NbNiPd (space group Cmcm) by r²SCAN → unsigned quadrupole coupling constant (QCC) of Ni 5.92 MHz, highest nuclear quadrupole resonance frequency of nickel 3.01 MHz, electric field gradient (EFG) Vzz at palladium nuclei -5.09 ×10²¹ V/m², palladium electric field gradient (EFG) asymmetry parameter 0.30, unsigned quadrupole coupling constant (QCC) of Pd 81.3 MHz, highest nuclear quadrupole resonance frequency of palladium 24.0 MHz
Ba₂AuGa₂ (space group C2/c) by r²SCAN → unsigned quadrupole coupling constant (QCC) of Ga 17.3 MHz, highest nuclear quadrupole resonance frequency of gallium 9.60 MHz
V₂PdPt (space group P4/mmm) by r²SCAN → unsigned quadrupole coupling constant (QCC) of Pd 16.9 MHz, highest nuclear quadrupole resonance frequency of palladium 5.06 MHz
Ba₈PdPt₂In (space group P2/m) by r²SCAN → unsigned quadrupole coupling constant (QCC) of In 149 MHz, highest nuclear quadrupole resonance frequency of indium 22.9 MHz
Rb₂KAgF₆ (space group I4/m) by r²SCAN → unsigned quadrupole coupling constant (QCC) of K 0.444 MHz, highest nuclear quadrupole resonance frequency of potassium 0.222 MHz, electric field gradient (EFG) Vzz at silver nuclei 0.73 ×10²¹ V/m², silver electric field gradient (EFG) asymmetry parameter 0.00
BaV₂P₂ (space group I4/mmm) by r²SCAN → unsigned quadrupole coupling constant (QCC) of V 2.37 MHz, highest nuclear quadrupole resonance frequency of vanadium 0.487 MHz, electric field gradient (EFG) Vzz at phosphorus nuclei -0.36 ×10²¹ V/m², phosphorus electric field gradient (EFG) asymmetry parameter 0.98
InBrF2 (space group C2/m) by r2SCAN+rVV10 → unsigned quadrupole coupling constant (QCC) of Br 222 MHz, highest nuclear quadrupole resonance frequency of bromine 113 MHz, electric field gradient (EFG) Vzz at fluorine nuclei 7.90 ×10²¹ V/m², fluorine electric field gradient (EFG) asymmetry parameter 0.92
V3Al2C (space group P4132) by r²SCAN → unsigned quadrupole coupling constant (QCC) of Al 2.65 MHz, highest nuclear quadrupole resonance frequency of aluminum 0.795 MHz, electric field gradient (EFG) Vzz at carbon nuclei -0.70 ×10²¹ V/m², carbon electric field gradient (EFG) asymmetry parameter 0.00
Mg₂ZnO₃ (space group P3̄m1) by r²SCAN → unsigned quadrupole coupling constant (QCC) of Zn 1.43 MHz, highest nuclear quadrupole resonance frequency of zinc 0.430 MHz
MnInTiTe₃ (space group P2₁/m) by r2SCAN+rVV10 → unsigned quadrupole coupling constant (QCC) of In 32.5 MHz, highest nuclear quadrupole resonance frequency of indium 5.09 MHz, electric field gradient (EFG) Vzz at titanium nuclei 4.13 ×10²¹ V/m², titanium electric field gradient (EFG) asymmetry parameter 0.26, unsigned quadrupole coupling constant (QCC) of Ti 24.7 MHz, highest nuclear quadrupole resonance frequency of titanium 5.25 MHz
Sc₄TiAl₃ (space group P4/mmm) by r²SCAN → unsigned quadrupole coupling constant (QCC) of Ti 0.403 MHz, highest nuclear quadrupole resonance frequency of titanium 0.086 MHz
Sr₂EuNbO₆ (space group P2₁/c) by r²SCAN → unsigned quadrupole coupling constant (QCC) of Nb 13.8 MHz, highest nuclear quadrupole resonance frequency of niobium 2.14 MHz
Ta₄ZnAlC₂ (space group P6̄m2) by r²SCAN → unsigned quadrupole coupling constant (QCC) of Al 14.3 MHz, highest nuclear quadrupole resonance frequency of aluminum 4.30 MHz, electric field gradient (EFG) Vzz at carbon nuclei 0.23 ×10²¹ V/m², carbon electric field gradient (EFG) asymmetry parameter 0.00
Sc₄In₂O (space group I4/mmm) by r²SCAN → unsigned quadrupole coupling constant (QCC) of O 1.80 MHz, highest nuclear quadrupole resonance frequency of oxygen 0.541 MHz
Ruddlesden-Popper Sr2TiO4 (space group I4/mmm) by r²SCAN → unsigned quadrupole coupling constant (QCC) of Ti 2.46 MHz, highest nuclear quadrupole resonance frequency of titanium 0.526 MHz
PbInCrCl₆ (space group P312) by r2SCAN+U+rVV10 → unsigned quadrupole coupling constant (QCC) of Cl 20.5 MHz, highest nuclear quadrupole resonance frequency of chlorine 11.5 MHz